Calculated properties

Sr3CaO12 (C2, #5) | r²SCAN | unit cell volume 441.6 Å³ | number of atoms in the cell 32
Ta2VFe3 (R-3m, #166) | LDA (remark: doubtful) | unit cell volume (hexagonal axes, Z = 3) 224.8 Å³ | volume per atom 12.49 Å³